formula  symmetry  method  result
CsOsWO6  Imma  DFT-r2SCAN  Cs 5p orbital occupancy per atom 6.0; band center ε_5p − E_VBM of occupied Cs states -7.73 eV; Os 5d orbital occupancy per atom 5.2; band center ε_5d − E_VBM of occupied Os states -4.56 eV; W 5d orbital occupancy per atom 3.1; band center ε_5d − E_VBM of occupied W states -5.78 eV
YTi2Pt9  P4/mmm  DFT-r2SCAN  Y 4d orbital occupancy per atom 2.2; occupied Y 4d band centre relative to EF -3.67 eV; Ti 3d orbital occupancy per atom 2.7; occupied Ti 3d band centre relative to EF -3.18 eV; Pt 5d orbital occupancy per atom 9.0; occupied Pt 5d band centre relative to EF -3.67 eV
RbNaMgP2O7  Cmc21  DFT-r2SCAN  Rb 4p orbital occupancy per atom 6.0; band center ε_4p − E_VBM of occupied Rb states -8.80 eV; P 3p orbital occupancy per atom 1.1; band center ε_3p − E_VBM of occupied P states -5.02 eV; O 2p orbital occupancy per atom 5.1; band center ε_2p − E_VBM of occupied O states -2.70 eV
Ba5GaI5  C2/m  r2SCAN+rVV10  I 5p orbital occupancy per atom 5.7; occupied I 5p band centre relative to EF -4.90 eV
Co4Ni  Immm  DFT-r2SCAN  Co 3d orbital occupancy per atom 7.7; occupied Co 3d band centre relative to EF -2.98 eV; Ni 3d orbital occupancy per atom 8.8; occupied Ni 3d band centre relative to EF -2.45 eV
Y2MgRh5Si2  P4/mbm  DFT-r2SCAN  Y 4d orbital occupancy per atom 2.0; occupied Y 4d band centre relative to EF -2.98 eV; Rh 4d orbital occupancy per atom 8.5; occupied Rh 4d band centre relative to EF -2.85 eV; Si 3p orbital occupancy per atom 2.7; occupied Si 3p band centre relative to EF -4.45 eV
MgIn12Sn6  R-3  DFT-r2SCAN  In 5s orbital occupancy per atom 1.3; occupied In 5s band centre relative to EF -4.79 eV; In 5p orbital occupancy per atom 1.8; occupied In 5p band centre relative to EF -3.56 eV; Sn 5s orbital occupancy per atom 1.6; occupied Sn 5s band centre relative to EF -6.76 eV
Ti3Pt4Bi2Sb2  I-42m  DFT-r2SCAN  Ti 3d orbital occupancy per atom 2.8; band center ε_3d − E_VBM of occupied Ti states -2.02 eV; Pt 5d orbital occupancy per atom 9.0; band center ε_5d − E_VBM of occupied Pt states -4.03 eV; Bi 6s orbital occupancy per atom 1.7; band center ε_6s − E_VBM of occupied Bi states -11.35 eV
Rb3Sb2Br9  P21/c  r2SCAN+rVV10  Rb 4p orbital occupancy per atom 6.0; band center ε_4p − E_VBM of occupied Rb states -10.20 eV; Sb 5s orbital occupancy per atom 1.9; band center ε_5s − E_VBM of occupied Sb states -7.85 eV; Sb 5p orbital occupancy per atom 2.2; Br 4p orbital occupancy per atom 5.5
La5Rh2Ag2  Cmce  DFT-r2SCAN  Ag 4d orbital occupancy per atom 9.7; occupied Ag 4d band centre relative to EF -5.19 eV
Rh3Pt3B2  Cmcm  DFT-r2SCAN  Rh 4d orbital occupancy per atom 8.2; occupied Rh 4d band centre relative to EF -2.97 eV; Pt 5d orbital occupancy per atom 8.8; occupied Pt 5d band centre relative to EF -3.76 eV; B 2p orbital occupancy per atom 2.4; occupied B 2p band centre relative to EF -5.10 eV
Y2IrGa3  Cm  DFT-r2SCAN  Ga 4p orbital occupancy per atom 2.2; occupied Ga 4p band centre relative to EF -2.97 eV
LiLaGe2  Pnma  DFT-r2SCAN  Ge 4p orbital occupancy per atom 3.0; occupied Ge 4p band centre relative to EF -2.70 eV
Pd2As  P-62m  DFT-r2SCAN  Pd 4d orbital occupancy per atom 9.2; occupied Pd 4d band centre relative to EF -3.44 eV; As 4s orbital occupancy per atom 1.7; occupied As 4s band centre relative to EF -12.04 eV; As 4p orbital occupancy per atom 3.5; occupied As 4p band centre relative to EF -4.94 eV
Li4Ni7O14  P-1  r2SCAN+U  Ni 3d orbital occupancy per atom 8.0; band center ε_3d − E_VBM of occupied Ni states -3.71 eV; O 2p orbital occupancy per atom 5.0; band center ε_2p − E_VBM of occupied O states -3.35 eV
LaPt3S4  Pm-3n  DFT-r2SCAN  La 5d orbital occupancy per atom 1.9; La 4f orbital occupancy per atom 0.3; occupied La 4f band centre relative to EF -2.76 eV; Pt 5d orbital occupancy per atom 8.8; occupied Pt 5d band centre relative to EF -3.52 eV; S 3p orbital occupancy per atom 4.4